With DFT-r2SCAN, we obtain for Mn1 O3 V1 [R3c, rhombohedral] (remark: doubtful: it relaxed to a cell whose proportions differ from the given one's by over 8%) a unit cell volume (hexagonal axes) of 300.1 Å³, a number of atoms in the cell of 30 and a volume per atom of 10.00 Å³.

Calculations on Ca2CdIrO6 [R-3] with DFT-r2SCAN yield a unit cell volume (hexagonal axes, Z = 3) of 386.1 Å³.